Simulation summary

Crystal  Symmetry  Functional  Result
C10H12N6O  C2/c  r2SCAN + SOC  SOC-induced valence-band spin splitting 0.00 meV; valence-band spin-splitting coefficient α 0.00 eV Å; magnitude of the conduction-band spin splitting 0.00 meV; spin-splitting parameter α of the conduction band 0.00 eV Å
CsZrSe2F  P21/m  r2SCAN + SOC  SOC-induced valence-band spin splitting 0.00 meV; valence-band spin-splitting coefficient α 0.00 eV Å; magnitude of the conduction-band spin splitting 0.00 meV; spin-splitting parameter α of the conduction band 0.00 eV Å
MgCaSrSbP  Cmc21  r2SCAN + SOC  SOC-induced valence-band spin splitting 27 meV; valence-band spin-splitting coefficient α 0.67 eV Å; magnitude of the conduction-band spin splitting 0.00 meV
Ti4Pb2O9F2  C2/m  r2SCAN + SOC  SOC-induced valence-band spin splitting 0.00 meV; valence-band spin-splitting coefficient α 0.00 eV Å; magnitude of the conduction-band spin splitting 0.00 meV; spin-splitting parameter α of the conduction band 0.00 eV Å
AgRb4Br3  Cmmm  r2SCAN + SOC  SOC-induced valence-band spin splitting 0.00 meV; valence-band spin-splitting coefficient α 0.00 eV Å; magnitude of the conduction-band spin splitting 0.00 meV; spin-splitting parameter α of the conduction band 0.00 eV Å
C6H6Cl2KNO3S  P21/c  r2SCAN + SOC  SOC-induced valence-band spin splitting 0.00 meV; valence-band spin-splitting coefficient α 0.00 eV Å; magnitude of the conduction-band spin splitting 0.00 meV; spin-splitting parameter α of the conduction band 0.00 eV Å
K2CaS2O8  R-3m  r2SCAN + SOC  SOC-induced valence-band spin splitting 0.00 meV; valence-band spin-splitting coefficient α 0.00 eV Å; magnitude of the conduction-band spin splitting 0.00 meV; spin-splitting parameter α of the conduction band 0.00 eV Å
Cs4HF3  Pm-3m  r2SCAN + SOC  SOC-induced valence-band spin splitting 0.00 meV; valence-band spin-splitting coefficient α 0.00 eV Å; conduction-band split-off energy 0.00 eV; magnitude of the conduction-band spin splitting 0.00 meV; spin-splitting parameter α of the conduction band 0.00 eV Å
Cs2B2S3O13  P21/c  r2SCAN + SOC  SOC-induced valence-band spin splitting 0.00 meV; valence-band spin-splitting coefficient α 0.00 eV Å; magnitude of the conduction-band spin splitting 0.00 meV; spin-splitting parameter α of the conduction band 0.00 eV Å
AlPbNaF6  P-31c  r2SCAN + SOC  SOC-induced valence-band spin splitting 0.00 meV; valence-band spin-splitting coefficient α 0.00 eV Å; magnitude of the conduction-band spin splitting 0.00 meV; spin-splitting parameter α of the conduction band 0.00 eV Å
Y2O5C  C2/c  r2SCAN + SOC  SOC-induced valence-band spin splitting 0.00 meV; valence-band spin-splitting coefficient α 0.00 eV Å; magnitude of the conduction-band spin splitting 0.00 meV; spin-splitting parameter α of the conduction band 0.00 eV Å
Ag5CaSbO6  P-31c  r2SCAN + SOC  SOC-induced valence-band spin splitting 0.00 meV; valence-band spin-splitting coefficient α 0.00 eV Å; magnitude of the conduction-band spin splitting 0.00 meV; spin-splitting parameter α of the conduction band 0.00 eV Å